Computed values

compound & symmetry & theory & result \\
\hline
Mg(BF$_4$)$_2$ & P1 & r2SCAN+rVV10 & lowest optical phonon frequency ω$_{opt}$(Γ) 114 cm-1; maximum zone-center phonon frequency with LO-TO splitting 1312 cm-1 \\
beta-PdH & - & DFT-PBEsol & lowest optical phonon frequency ω$_{opt}$(Γ) 156 cm-1; ω$_{max}$(Γ) without LO-TO splitting 156 cm-1 \\
LiScS$_2$ & R$\bar{3}$m & r2SCAN+rVV10 & lowest optical phonon frequency ω$_{opt}$(Γ) 191 cm-1; maximum zone-center phonon frequency with LO-TO splitting 409 cm-1 \\
BaZrN2 & P4/nmm & r2SCAN+rVV10 & lowest optical phonon frequency ω$_{opt}$(Γ) 81 cm-1; maximum zone-center phonon frequency with LO-TO splitting 753 cm-1; mean polar phonon frequency 112 cm-1 \\